formula, symmetry, theory, remark, result
MgS0.5Se0.5/Zn0.75Mg0.25Se heterostructure (substrate: InP(001)), -, HSE06 + spin-orbit coupling, -, ΔEc (Zn0.75Mg0.25Se relative to MgS0.5Se0.5) -0.525 eV; ΔEv (MgS0.5Se0.5 relative to Zn0.75Mg0.25Se) -0.922 eV; calculated Eg(MgS0.5Se0.5) 3.788 eV; calculated Eg(Zn0.75Mg0.25Se) 2.341 eV
MnGe4SSe4, R3m, LDA, not the ground state, largest single-site spin moment (m_max) 4.099 Bohr magnetons